Pd<sub>3</sub>Zn (space group P6<sub>3</sub>/mmc, no. 194) / r²SCAN / ratio of absorption cross-section to particle volume for a small sphere suspended in water at wavelengths of 400 to 700 nm 19 μm²/μm³ / ratio of absorption cross-section to particle volume for a small sphere suspended in water at wavelengths of 700 to 1350 nm 4.7 μm²/μm³
Ir<sub>3</sub>PtSc<sub>4</sub> (space group R-3m, no. 166) / r²SCAN / ratio of absorption cross-section to particle volume for a small sphere suspended in water at wavelengths of 400 to 700 nm 24 μm²/μm³ / ratio of absorption cross-section to particle volume for a small sphere suspended in water at wavelengths of 700 to 1350 nm 5.2 μm²/μm³
Au<sub>4</sub>Mg<sub>3</sub>Zn<sub>2</sub> (space group C2/m, no. 12) / r²SCAN / ratio of absorption cross-section to particle volume for a small sphere suspended in water at wavelengths of 400 to 700 nm 14 μm²/μm³ / ratio of absorption cross-section to particle volume for a small sphere suspended in water at wavelengths of 700 to 1350 nm 2.5 μm²/μm³
Au<sub>2</sub>BaGe<sub>2</sub> (space group I4/mmm, no. 139) / r²SCAN / ratio of absorption cross-section to particle volume for a small sphere suspended in water at wavelengths of 400 to 700 nm 15 μm²/μm³ / ratio of absorption cross-section to particle volume for a small sphere suspended in water at wavelengths of 700 to 1350 nm 8.9 μm²/μm³
IrMgRuTi (space group F-43m, no. 216) / r²SCAN / ratio of absorption cross-section to particle volume for a small sphere suspended in water at wavelengths of 400 to 700 nm 8.7 μm²/μm³ / ratio of absorption cross-section to particle volume for a small sphere suspended in water at wavelengths of 700 to 1350 nm 7.0 μm²/μm³
Ca<sub>3</sub>In<sub>2</sub>Mg<sub>3</sub> (space group P-62m, no. 189) / r²SCAN / ratio of absorption cross-section to particle volume for a small sphere suspended in water at wavelengths of 400 to 700 nm 31 μm²/μm³ / ratio of absorption cross-section to particle volume for a small sphere suspended in water at wavelengths of 700 to 1350 nm 4.6 μm²/μm³
GaNb<sub>2</sub>Zr (space group Cmcm, no. 63) / r²SCAN / ratio of absorption cross-section to particle volume for a small sphere suspended in water at wavelengths of 400 to 700 nm 15 μm²/μm³ / ratio of absorption cross-section to particle volume for a small sphere suspended in water at wavelengths of 700 to 1350 nm 4.5 μm²/μm³
GeW<sub>3</sub> (space group Pm-3n, no. 223) / r²SCAN / ratio of absorption cross-section to particle volume for a small sphere suspended in water at wavelengths of 400 to 700 nm 7.7 μm²/μm³ / ratio of absorption cross-section to particle volume for a small sphere suspended in water at wavelengths of 700 to 1350 nm 5.9 μm²/μm³
ordered Ba<sub>0.25</sub>Sr<sub>0.5</sub>Ca<sub>0.25</sub>In (space group R-3m, no. 166) / r²SCAN / ratio of absorption cross-section to particle volume for a small sphere suspended in water at wavelengths of 400 to 700 nm 28 μm²/μm³ / ratio of absorption cross-section to particle volume for a small sphere suspended in water at wavelengths of 700 to 1350 nm 6.3 μm²/μm³
LaPtGa2Si (space group I4mm) / r²SCAN / ratio of absorption cross-section to particle volume for a small sphere suspended in water at wavelengths of 400 to 700 nm 15 μm²/μm³ / ratio of absorption cross-section to particle volume for a small sphere suspended in water at wavelengths of 700 to 1350 nm 5.1 μm²/μm³
Sc6Au2ON (space group Fm-3m) / r²SCAN / ratio of absorption cross-section to particle volume for a small sphere suspended in water at wavelengths of 400 to 700 nm 21 μm²/μm³ / ratio of absorption cross-section to particle volume for a small sphere suspended in water at wavelengths of 700 to 1350 nm 6.4 μm²/μm³
AuSb<sub>4</sub> (space group P2<sub>1</sub>/c, no. 14) / r²SCAN+rVV10 / ratio of absorption cross-section to particle volume for a small sphere suspended in water at wavelengths of 400 to 700 nm 12 μm²/μm³ / ratio of absorption cross-section to particle volume for a small sphere suspended in water at wavelengths of 700 to 1350 nm 4.6 μm²/μm³
Rh2Zn5Ga (space group Pbam) / r²SCAN / ratio of absorption cross-section to particle volume for a small sphere suspended in water at wavelengths of 400 to 700 nm 24 μm²/μm³ / ratio of absorption cross-section to particle volume for a small sphere suspended in water at wavelengths of 700 to 1350 nm 4.6 μm²/μm³
BeGeNb<sub>2</sub> (space group P2<sub>1</sub>/m, no. 11) / r²SCAN / ratio of absorption cross-section to particle volume for a small sphere suspended in water at wavelengths of 400 to 700 nm 13 μm²/μm³ / ratio of absorption cross-section to particle volume for a small sphere suspended in water at wavelengths of 700 to 1350 nm 5.0 μm²/μm³
BaMg<sub>4</sub>Zn<sub>9</sub> (space group I4/mcm, no. 140) / r²SCAN / ratio of absorption cross-section to particle volume for a small sphere suspended in water at wavelengths of 400 to 700 nm 10 μm²/μm³ / ratio of absorption cross-section to particle volume for a small sphere suspended in water at wavelengths of 700 to 1350 nm 3.3 μm²/μm³
Al<sub>2</sub>Au<sub>3</sub>Zn<sub>2</sub> (space group C2/m, no. 12) / r²SCAN / ratio of absorption cross-section to particle volume for a small sphere suspended in water at wavelengths of 400 to 700 nm 15 μm²/μm³ / ratio of absorption cross-section to particle volume for a small sphere suspended in water at wavelengths of 700 to 1350 nm 3.6 μm²/μm³
YZrZn17 (space group R3m) / r²SCAN / ratio of absorption cross-section to particle volume for a small sphere suspended in water at wavelengths of 400 to 700 nm 8.6 μm²/μm³ / ratio of absorption cross-section to particle volume for a small sphere suspended in water at wavelengths of 700 to 1350 nm 4.4 μm²/μm³
Au<sub>3</sub>Sn<sub>2</sub> (space group P-3m1, no. 164) / r²SCAN / ratio of absorption cross-section to particle volume for a small sphere suspended in water at wavelengths of 400 to 700 nm 11 μm²/μm³ / ratio of absorption cross-section to particle volume for a small sphere suspended in water at wavelengths of 700 to 1350 nm 2.8 μm²/μm³
Al<sub>3</sub>IrNi<sub>2</sub>Ti<sub>3</sub> (space group P-62m, no. 189) / r²SCAN / ratio of absorption cross-section to particle volume for a small sphere suspended in water at wavelengths of 400 to 700 nm 12 μm²/μm³ / ratio of absorption cross-section to particle volume for a small sphere suspended in water at wavelengths of 700 to 1350 nm 3.7 μm²/μm³
H<sub>5</sub>Li<sub>2</sub>Pd (space group Cmcm, no. 63) / r²SCAN / ratio of absorption cross-section to particle volume for a small sphere suspended in water at wavelengths of 400 to 700 nm 42 μm²/μm³ / ratio of absorption cross-section to particle volume for a small sphere suspended in water at wavelengths of 700 to 1350 nm 0.79 μm²/μm³
MnW<sub>3</sub> (space group Pm-3n, no. 223) / r²SCAN / ratio of absorption cross-section to particle volume for a small sphere suspended in water at wavelengths of 400 to 700 nm 10 μm²/μm³ / ratio of absorption cross-section to particle volume for a small sphere suspended in water at wavelengths of 700 to 1350 nm 3.0 μm²/μm³
AlIn<sub>2</sub>Zr (space group P4/mmm, no. 123) / r²SCAN / ratio of absorption cross-section to particle volume for a small sphere suspended in water at wavelengths of 400 to 700 nm 14 μm²/μm³ / ratio of absorption cross-section to particle volume for a small sphere suspended in water at wavelengths of 700 to 1350 nm 5.5 μm²/μm³
MgAg2Zn2 (space group P4/mbm) / r²SCAN / ratio of absorption cross-section to particle volume for a small sphere suspended in water at wavelengths of 400 to 700 nm 7.9 μm²/μm³ / ratio of absorption cross-section to particle volume for a small sphere suspended in water at wavelengths of 700 to 1350 nm 3.2 μm²/μm³
Al<sub>4</sub>Zn<sub>2</sub>Zr<sub>3</sub> (space group C2/m, no. 12) / r²SCAN / ratio of absorption cross-section to particle volume for a small sphere suspended in water at wavelengths of 400 to 700 nm 12 μm²/μm³ / ratio of absorption cross-section to particle volume for a small sphere suspended in water at wavelengths of 700 to 1350 nm 5.7 μm²/μm³
Mg3RuPd2Ga3 (space group P-62m) / r²SCAN / ratio of absorption cross-section to particle volume for a small sphere suspended in water at wavelengths of 400 to 700 nm 19 μm²/μm³ / ratio of absorption cross-section to particle volume for a small sphere suspended in water at wavelengths of 700 to 1350 nm 4.5 μm²/μm³
PSn<sub>2</sub>Zr<sub>6</sub> (space group P-62m, no. 189) / r²SCAN / ratio of absorption cross-section to particle volume for a small sphere suspended in water at wavelengths of 400 to 700 nm 16 μm²/μm³ / ratio of absorption cross-section to particle volume for a small sphere suspended in water at wavelengths of 700 to 1350 nm 4.1 μm²/μm³
Ga<sub>4</sub>InLa<sub>2</sub>Zn<sub>3</sub> (space group P-4m2, no. 115) / r²SCAN / ratio of absorption cross-section to particle volume for a small sphere suspended in water at wavelengths of 400 to 700 nm 11 μm²/μm³ / ratio of absorption cross-section to particle volume for a small sphere suspended in water at wavelengths of 700 to 1350 nm 4.6 μm²/μm³
Ni<sub>4</sub>Sb<sub>2</sub>Sr (space group R-3m, no. 166) / r²SCAN / ratio of absorption cross-section to particle volume for a small sphere suspended in water at wavelengths of 400 to 700 nm 26 μm²/μm³ / ratio of absorption cross-section to particle volume for a small sphere suspended in water at wavelengths of 700 to 1350 nm 6.2 μm²/μm³
Ag<sub>3</sub>SnSr<sub>2</sub>Zn<sub>4</sub> (space group P-4m2, no. 115) / r²SCAN / ratio of absorption cross-section to particle volume for a small sphere suspended in water at wavelengths of 400 to 700 nm 24 μm²/μm³ / ratio of absorption cross-section to particle volume for a small sphere suspended in water at wavelengths of 700 to 1350 nm 4.6 μm²/μm³
B<sub>2</sub>LaRu<sub>2</sub> (space group Fddd, no. 70) / r²SCAN / ratio of absorption cross-section to particle volume for a small sphere suspended in water at wavelengths of 400 to 700 nm 12 μm²/μm³ / ratio of absorption cross-section to particle volume for a small sphere suspended in water at wavelengths of 700 to 1350 nm 5.0 μm²/μm³
La4SiPTe2 (space group #10) / r²SCAN+rVV10 / ratio of absorption cross-section to particle volume for a small sphere suspended in water at wavelengths of 400 to 700 nm 11 μm²/μm³ / ratio of absorption cross-section to particle volume for a small sphere suspended in water at wavelengths of 700 to 1350 nm 6.4 μm²/μm³
C<sub>2</sub>RhSTi<sub>4</sub> (space group P-6m2, no. 187) / r²SCAN / ratio of absorption cross-section to particle volume for a small sphere suspended in water at wavelengths of 400 to 700 nm 13 μm²/μm³ / ratio of absorption cross-section to particle volume for a small sphere suspended in water at wavelengths of 700 to 1350 nm 5.7 μm²/μm³